Simulation summary

RuB2 (001) (Pmmn) on ZnAs (001) (Pbca); r2SCAN+rVV10; minimum distance across the interface d_min 2.07 angstrom; interface dipole Δ -0.70 eV
TiSi2 (010) (Fddd) on BeO (11-20) (P6_3mc); r2SCAN+rVV10; minimum distance across the interface d_min 1.98 angstrom; interface dipole Δ 0.646 eV
Pt2B (0001) (P6_3/mmc) on CaZnF4 (101) (I4_1/a); r2SCAN+rVV10; minimum distance across the interface d_min 2.07 angstrom; interface dipole Δ -0.13 eV
LiF (100) (Fm-3m) on Si (100) (Fd-3m), lattice match 3; r2SCAN+rVV10; minimum distance across the interface d_min 1.73 angstrom; interface dipole Δ -1.71 eV
P42/mnm FeF2(110) on P3221 SiO2(01-11); r2SCAN+rVV10; minimum distance across the interface d_min 1.61 angstrom
Zr5Si3 (10-10) (P6_3/mcm) on Ca3PN (110) (Pm-3m); r2SCAN+rVV10; minimum distance across the interface d_min 2.02 angstrom; interface dipole Δ 2.40 eV
Fm-3m Ni(100) on R-3c InF3(10-14), fit 2; r2SCAN+rVV10; minimum distance across the interface d_min 1.97 angstrom; interface dipole Δ -2.57 eV
TaMoN (001) (P4/nmm) on CaSc2O4 (001) (Pnma); r2SCAN+rVV10; minimum distance across the interface d_min 2.10 angstrom; interface dipole Δ 0.336 eV
ZnSiAs2 (100) (I-42d) on MgGeP2 (100) (I-42d), lattice match 2; r2SCAN+rVV10; closest atomic contact across the interface 2.32 angstrom
ZrAl3 (001) (I4/mmm) on Na2Se (111) (Fm-3m); r2SCAN+rVV10; minimum distance across the interface d_min 2.85 angstrom; interface dipole Δ 2.10 eV
Al (100) (Fm-3m) on ZrO2 (001) (P4_2/nmc); r2SCAN+rVV10; minimum distance across the interface d_min 1.80 angstrom; interface dipole Δ 0.468 eV
NdTe (100) (Fm-3m) on MoTe2 (0001) (P6_3/mmc); r2SCAN+rVV10; minimum distance across the interface d_min 3.22 angstrom; interface dipole Δ -1.12 eV
PbTe (100) (Fm-3m) on CrSi2 (10-10) (P6_222); r2SCAN+rVV10; minimum distance across the interface d_min 2.62 angstrom
Ni3Se2 (10-11) (R32) on TaP (001) (I4_1md); r2SCAN+rVV10; minimum distance across the interface d_min 2.44 angstrom
TaB2 (10-12) (P6/mmm) on Ag2O (110) (Pn-3m); r2SCAN+rVV10; minimum distance across the interface d_min 1.82 angstrom; interface dipole Δ -0.616 eV
Hf3Ge (100) (P4_2/n) on CaHCl (001) (P4/nmm); r2SCAN+rVV10; minimum distance across the interface d_min 2.51 angstrom; interface dipole Δ 0.56 eV